{"formula": "NaCa3AlAs2Se2", "sg": "P2/m, monoclinic", "xc": "an optimally tuned hybrid (PBE-based, with a spin-orbit correction)", "calculated E_g^dir − E_g (optimally tuned hybrid) [eV]": 0.00}
{"formula": "NaSrHfSbO6", "sg": "F-43m, cubic", "xc": "an optimally tuned hybrid (PBE-based, with a spin-orbit correction)", "calculated E_g^dir − E_g (optimally tuned hybrid) [eV]": 0.00}